We ran LAK on CaBe2P2 (P-3m1) and found that its conventional cell volume is 80.65 Å³, its number of atoms in the cell is 5 and its volume per atom is 16.13 Å³.
When PuSb (P4/mmm, tetragonal) is calculated with DFT-PBEsol, the unit cell volume (Z = 1) is 49.91 Å³.
When ReTiSi (P6̄2m, hexagonal) is calculated with DFT-r2SCAN, the conventional cell volume (Z = 3) is 128.4 Å³ and the volume per atom is 14.27 Å³.
When Hg2SnS2Te (I4/mmm) is calculated with DFT-r2SCAN, the unit cell volume (12 atoms) is 301.4 Å³ and the volume per atom is 25.11 Å³.
We ran DFT-PBEsol on V₂Ti₂C₃ (R3m, rhombohedral) and found that its unit cell volume (hexagonal axes, Z = 3) is 218.0 Å³.
When 10H-ZnS is calculated with PET-OMat-S (machine-learned potential), the volume of the conventional unit cell is 404.1 Å³ and the number of formula units Z is 10.
When LiNdTe5Se (Pmmn) is calculated with vdW-DF3-opt2, the unit cell volume (Z = 2) is 466.9 Å³.
When KAsTe2 (R3m) is calculated with DFT-r2SCAN, the unit cell volume (hexagonal axes, 12 atoms) is 389.7 Å³.
We ran DFT-r2SCAN on Rb3HgO(PO4) (Cm) and found that its unit cell volume is 485.0 Å³ and its number of atoms in the cell is 20.
When CsCl-type CaTl (Pm-3m) is calculated with MACE-MPA-0 (machine-learned potential), the unit cell volume is 59.33 Å³ and the number of atoms in the cell is 2.
We ran DFT (LDA) on Zr₃N (P6₃22, hexagonal) and found that its conventional cell volume (8 atoms) is 139.3 Å³ and its volume per atom is 17.41 Å³.
When NbAgRb₂S₄ (Fddd, orthorhombic) is calculated with r²SCAN+rVV10, the unit cell volume is 1850 Å³ and the number of formula units Z is 8.
When HfZnLu₂O₆ (P2₁/c, monoclinic) is calculated with r²SCANh, the conventional cell volume is 238.6 Å³, the number of formula units Z is 2 and the volume per atom is 11.93 Å³.
When Sn₂TiO₆ (C2, monoclinic) is calculated with MACE-MPA-0 (machine-learned potential), the conventional cell volume (18 atoms) is 237.6 Å³.
We ran HSE06+D3 on SnSrK₂Se₄ (I4̄2m, tetragonal) and found that its volume of the unit cell is 446.4 Å³ and its number of atoms in the cell is 16.
We ran DFT-r2SCAN on LiMg2PS (R3m) and found that its unit-cell volume (hexagonal axes) is 304.3 Å³ and its number of atoms in the cell is 15.
We ran r²SCAN+SOC on Ba₄H₄At₃Br (I4mm, tetragonal) and found that its unit cell volume (24 atoms) is 724.5 Å³.
When Cd₃SiGe₂N₆ (C2/m, monoclinic) is calculated with DFT (LDA), the unit-cell volume is 250.0 Å³ and the number of formula units Z is 2.
When Ba2InO3I (P4/nmm) is calculated with r²SCAN+rVV10, the conventional cell volume (14 atoms) is 304.1 Å³.
We ran DFT-r2SCAN on ZnZrGe (I4/mmm, tetragonal) and found that its cell volume (12 atoms) is 208.2 Å³.
We ran HISS+SOC on Sn₂GeSe₄ (C2/m, monoclinic) and found that its volume of the unit cell is 358.4 Å³ and its number of atoms in the cell is 14.
When BiAgP₂S₆ (P1̄, triclinic) is calculated with MS2 (remark: it relaxed far from the starting structure), the cell volume V is 464.2 Å³ and the number of formula units Z is 2.
We ran DFT-r2SCAN on VZrGe (I4/mmm, tetragonal) and found that its conventional cell volume is 202.6 Å³ and its number of atoms in the cell is 12.
When Cd₂SSe (Amm2, orthorhombic) is calculated with rVV10, the cell volume V is 194.0 Å³ and the number of atoms in the cell is 8.
When AlLi₂ (C2/m, monoclinic) is calculated with PET-OMAD-S (machine-learned potential), the unit cell volume is 200.9 Å³ and the number of formula units Z is 4.
We ran MACE-MPA-0+D3(BJ) (machine-learned potential) on NbLaO₄ (P2₁/c, monoclinic) and found that its cell volume V is 170.3 Å³ and its number of atoms in the cell is 12.
We ran PET-MAD-S 1.6 (machine-learned potential) on Ga₅BAs₆ (Cm, monoclinic) and found that its cell volume is 503.4 Å³ and its number of formula units Z is 2.
We ran DFT-r2SCAN on DyNaS₂ (R3̄m, rhombohedral) and found that its unit cell volume (hexagonal axes, Z = 3) is 270.8 Å³.
When 1T-Sc₂CCl₂ is calculated with r²SCAN+rVV10, the unit-cell volume is 90.15 Å³ and the number of formula units Z is 1.
We ran DFT-PBEsol on Co₂NbSi₂ (I4/mmm, tetragonal) and found that its volume of the unit cell is 124.8 Å³ and its number of atoms in the cell is 10.
We ran DFT-PBE on W₂Hf₂C₃ (R3̄m, rhombohedral) and found that its unit cell volume (hexagonal axes) is 268.5 Å³, its number of formula units Z is 3 and its volume per atom is 12.79 Å³.
When Ni₄Cr₃CaO₁₂ (Im3̄, cubic) is calculated with PBE+U, the volume of the conventional unit cell (Z = 2) is 399.2 Å³.